the study of doping limits (r2SCAN, against HSE06's band edges) predicts that rocksalt gallium nitride has an n-type doping limit below the conduction band minimum of -0.19 eV and a p-type pinning energy relative to the VBM of 0.94 eV.

the study of doping limits (r2SCAN, against HSE06's band edges) gives monoclinic CuAlTeSe (Cc) an n-type doping limit below the conduction band minimum of 1.19 eV and a p-type pinning energy relative to the VBM of -0.12 eV.

the study of doping limits (r2SCAN+rVV10, against HSE06's band edges) predicts that monoclinic Ag2Ga2Se3S (C2) has an n-type doping limit below the conduction band minimum of 0.48 eV and a p-type pinning energy relative to the VBM of -0.11 eV.

the study of doping limits (r2SCAN, against HSE06's band edges) gives rhombohedral Zn2TeSe (R3m) an n-type doping limit below the conduction band minimum of -0.24 eV and a p-type pinning energy relative to the VBM of -0.69 eV.